Crystal  Symmetry  Method  Theoretical band gap with SOC [eV]
LiTlTeS3  Cmcm, orthorhombic  HSE06  0.00